Simulation summary

CuPu₂Si₂ in #12 was studied in r2SCAN, where its D(EF) equals 0.69 per eV per atom. InScZr in #194 was studied in r2SCAN, where its D(EF) equals 0.39 per eV per atom. Within r2SCAN+rVV10, K3NaU2S6 in C2/m is found to have a D(EF) of 0.16 per eV per atom. Nb2RhSe6 in C2/m was studied in r2SCAN+rVV10, where its D(EF) equals 0.30 per eV per atom. Within r2SCAN, AgIn₅Sr₆ in #65 is found to have a D(EF) of 0.62 per eV per atom. Within r2SCAN, Zr7Pt3 in P63mc is found to have a D(EF) of 1.04 per eV per atom. Within r2SCAN, IrRu₃V in #11 is found to have a D(EF) of 0.80 per eV per atom. ZrNbSi in Pnma was studied in r2SCAN, where its D(EF) equals 0.56 per eV per atom. La6RhAg2C in P21/c was studied in r2SCAN, where its D(EF) equals 0.98 per eV per atom. Within r2SCAN, Au₄PdSn₃Sr₂ in #115 is found to have a D(EF) of 0.41 per eV per atom. La2W2N5 in P4/mmm was studied in r2SCAN, where its D(EF) equals 0.22 per eV per atom. LaY2In in Imm2 was studied in r2SCAN, where its D(EF) equals 0.85 per eV per atom. Ag₂CaLa₂ in #127 was studied in r2SCAN, where its D(EF) equals 1.32 per eV per atom. Au₇Ge₄La₃ in #12 was studied in r2SCAN, where its D(EF) equals 0.35 per eV per atom. CaAuZnGa2 in Imm2 was studied in r2SCAN, where its D(EF) equals 0.36 per eV per atom. Mo₄Si₅Ti₂ in #72 was studied in r2SCAN, where its D(EF) equals 0.56 per eV per atom. B1 AsDy was studied in r2SCAN, where its D(EF) equals 0.083 per eV per atom. Sr2IrAuAl4 in Amm2 was studied in r2SCAN, where its D(EF) equals 0.44 per eV per atom. Within r2SCAN, ScCo6As4 in P-6m2 is found to have a D(EF) of 0.40 per eV per atom. CaCo₂P₂ in #139 was studied in r2SCAN, where its D(EF) equals 0.44 per eV per atom. Within r2SCAN, CrNiPtRh in #47 is found to have a D(EF) of 1.05 per eV per atom. GaMg₄Si₃ in #25 was studied in r2SCAN, where its D(EF) equals 0.33 per eV per atom. Be₂ScSi₂Ti in #164 was studied in r2SCAN, where its D(EF) equals 0.38 per eV per atom. AlO₂Rh in #194 was studied in r2SCAN, where its D(EF) equals 0.46 per eV per atom.